LDA gives Li2O [P42/mnm] (started as P42/mnm) (remark: doubtful: it includes the strain energy of another functional's geometry) a relative total energy (Fm-3m phase taken as zero) of 78.53 meV/atom.